Computed values

r²SCAN+rVV10 run on amorphous Si40N35H25 at 2.355 g/cm³ (remark: a learned potential made the glass; this method failed its lab check; its conductivities tend to be low) finished: thermal conductivity (Allen-Feldman, 600 K) = 1.06 W/(m K)